First-principles data

| Formula | Symmetry | Functional | Result |
|---|---|---|---|
| Rh7Au2 | P-31m | SevenNet-l3i5 (machine-learned potential) | volume of the conventional unit cell (Z = 1) 136.4 Å³ |
| Be3Zn3S4Te2 | No. 156 | DFT-PBEsol | cell volume V (12 atoms) 231.2 Å³ |
| Zr2MnIn | P4/mmm | PET-OMat-S (machine-learned potential) | volume of the unit cell 77.44 Å³; number of formula units Z 1 |
| Ag4Cl2IBr | No. 39 | GFN1-xTB (tight binding) | unit cell volume (32 atoms) 981.2 Å³ |
| Zr4Nb4C3N5 | No. 99 | DFT-r2SCAN | cell volume 186.6 Å³; number of formula units Z 1 |
| MnRhBi3 | No. 65 | DFT-r2SCAN | unit cell volume 518.6 Å³; number of atoms in the cell 20 |
| Sc3BiTe2 | Immm | vdW-DF3-opt2 | unit cell volume 305.9 Å³; number of formula units Z 2 |
| TaNi2S3 | No. 11 | r2SCAN+D3(BJ) | cell volume (Z = 2) 202.1 Å³ |